[r2SCAN meta-GGA] barium magnesium plutonium oxide (Ba2MgPuO6) (space group #225): distance to the convex hull = 0.0 meV atom⁻¹, cohesive energy of the solid = 5.65 eV per atom, theoretical density = 7.31 g/cc, DFT+SOC formation energy = -3.092 eV per atom; vs observed: formation enthalpy -2995.8 kJ/mol (single crystal, 298.15 K)
[r2SCAN+rVV10] P63/mmc Cd(0001)/P312 SrGeTeO6(0001): shortest interatomic distance across the interface = 2.37 Å, dipole potential step across the interface = 2.77 eV
[r2SCAN + SOC] barium platinum germanide (BaPtGe) (space group #198) (remark: The undoped crystal's own electrons and holes change the coefficient by 10 μV/K or more up to 10²¹ per cm³ at 300 K, up to 10²¹ at 600 K and up to 10²¹ at 900 K, and the second set's often at heavier doping and lower temperature too. Those values hang on the overlap, and on giving electrons and holes the same relaxation time. HSE06 gives these bands no gap): σ/τ (undoped, 300 K) = 110 ×10¹⁸ per Ω m s, σ/τ (undoped, 600 K) = 110 ×10¹⁸ per Ω m s, σ/τ (undoped, 900 K) = 110 ×10¹⁸ per Ω m s
[HSE06 hybrid DFT] cadmium mercury zinc telluride (CdHg4Zn3Te8) (space group #160): calculated smallest direct gap = 0.638 eV, directionally averaged hole effective mass (harmonic mean) = 0.133 m0
[r2SCAN + SOC] zinc chromium oxide (ZnCrO3) (space group #15): μ₀M_spin = 0.44 T
[r2SCAN meta-GGA] intermetallic BaSr4Ir (space group #15): highest Ba NQR frequency = 5.93 MHz
[r2SCAN meta-GGA] Ag2Pd6BAs (space group #148): ρλ product along the least favorable axis = 25.8 ×10⁻¹⁶ Ω m²
[r2SCAN and r2SCAN+rVV10] C4H8ClLiO2 (space group #19) (remark: signs depend on the cell's orientation): ionic Pockels coefficient r63 = 0.33 pm/V, ionic Pockels coefficient r52 = -0.07 pm/V, ionic Pockels coefficient r41 = 0.01 pm/V
[r2SCAN + SOC] calcium iron nitride (Ca2FeN2) (space group #12): magnetocrystalline anisotropy constant = 0.38 MJ/m³, E_MAE = 0.19 meV per magnetic atom
[r2SCAN+U] Na2Co(SeO4)2·2H2O (space group #2): average on-site harmonic force constant for sodium = 41 N/m, average on-site harmonic force constant for cobalt = 183 N/m, average on-site harmonic force constant for hydrogen = 252 N/m, average on-site harmonic force constant for selenium = 941 N/m, average on-site harmonic force constant for oxygen = 320 N/m
[r2SCAN meta-GGA] Na2MgZrSe4 (space group P2/m), +1% biaxial strain in the (010) plane, other dimensions held: lowest optical-branch frequency at the BZ center (negative for an imaginary mode) = 59.19 cm⁻¹
[PET-OMat-S (machine-learned potential)] B4P2AsSb (space group #38), at 2.5 GPa: orientation-averaged phonon thermal conductivity at 300 K = 190.7 W m⁻¹ K⁻¹, Tr(κL)/3 at 300 K with zero isotopic mass variance = 222.8 W m⁻¹ K⁻¹